CaC2-type lutetium dicarbide by AM05 -> volume of the conventional unit cell (Z = 2) 74.28 Å³
Hf6NO (R-3) by DFT (PBEsol) -> volume of the conventional unit cell (hexagonal axes) 404.6 Å³, number of atoms in the cell 24
BiSb3O6 (P21) by r²SCAN+rVV10 -> volume of the conventional unit cell 330.6 Å³, number of formula units Z 2
ordered SnSe0.75S0.25 (Cm) by r2SCAN meta-GGA -> volume of the conventional unit cell (16 atoms) 533.1 Å³, volume per atom 33.32 Å³
copper indium telluride (CuInTe2) (Pmn21) by HSE06 hybrid DFT -> volume of the conventional unit cell 246.0 Å³, number of formula units Z 2
2H-tin disulfide by DFT-LDA -> volume of the conventional unit cell (3 atoms) 64.24 Å³, volume per atom 21.41 Å³
PbTiGeO6 (P312) by r²SCAN+rVV10 -> volume of the conventional unit cell (Z = 1) 99.45 Å³
brookite (titanium dioxide) by DFT (PBEsol) -> volume of the conventional unit cell (24 atoms) 255.9 Å³
CuCo4 (I4/m) by SevenNet-l3i5 (machine-learned potential) -> volume of the conventional unit cell 110.0 Å³, number of atoms in the cell 10
SnTa3 (P4/mmm) by r2SCAN meta-GGA -> volume of the conventional unit cell 74.12 Å³, number of atoms in the cell 4, volume per atom 18.53 Å³
Fe8Mo (I4/mmm) by PET-OMat-S (machine-learned potential) -> volume of the conventional unit cell (18 atoms) 215.0 Å³
L12 SnPt3 (Pm-3m) by DFT (PBE) -> volume of the conventional unit cell 67.71 Å³, number of formula units Z 1
C3H7PO2 (P-1) by HSE06+D3 -> volume of the conventional unit cell 274.5 Å³, number of formula units Z 2
Nb3Rh2Pt3 (Pmmm) by r2SCAN meta-GGA -> volume of the conventional unit cell (8 atoms) 124.5 Å³
hexagonal tricopper arsenide (P63cm) by r2SCAN meta-GGA -> volume of the conventional unit cell (Z = 6) 319.9 Å³
UBiBa2S6 (C2/m) by r²SCAN+rVV10 -> volume of the conventional unit cell 557.8 Å³, number of atoms in the cell 20
Al6NbTi (Cmmm) by DFT-LDA -> volume of the conventional unit cell (16 atoms) 243.5 Å³, volume per atom 15.22 Å³
Nb5HfN6 (Cmmm) by PET-OMAD-S (machine-learned potential) -> volume of the conventional unit cell (Z = 2) 256.6 Å³
NiCo5O8 (R3m) by PBE+U -> volume of the conventional unit cell (hexagonal axes) 404.0 Å³, number of atoms in the cell 42
L10 PtPd (P4/mmm) by DFT (PBE) -> volume of the conventional unit cell (2 atoms) 30.87 Å³, volume per atom 15.44 Å³
magnesium chloride (MgCl2) (Pnma) by r²SCAN+rVV10 -> volume of the conventional unit cell 260.2 Å³, number of atoms in the cell 12
CuGaO2 (C2/m) by HSE06 hybrid DFT -> volume of the conventional unit cell 88.37 Å³, number of atoms in the cell 8
BiNa2SbSe4 (I-4m2) by r²SCAN+rVV10 -> volume of the conventional unit cell (Z = 2) 404.3 Å³
HgLi2SiSe3Te (Cm) by DFT (PBEsol) -> volume of the conventional unit cell (Z = 2) 399.4 Å³, volume per atom 24.96 Å³